Computed values

r²SCAN+rVV10 gives the (100) surface plane of NbOI2 (niobium oxide diiodide) [C2] (terminated by I over I and Nb2O2) a cleavage energy of 17.0 meV/Å^2 and a directionally averaged tensile surface stress of 0.1 N/m.
r²SCAN+rVV10 predicts that the (001) surface plane of Ag1 F12 Ta2 [P-1] (terminated by F over F and TaF) has a cleavage energy of 17.1 meV/Å^2 and a directionally averaged tensile surface stress of 0.0 N/m.
r²SCAN+rVV10 gives the (001) surface of BiN2F3 [P21/m] (ending in N over N and 2 F) a cleavage energy of 15.6 meV/Å^2 and a directionally averaged tensile surface stress of 0.0 N/m.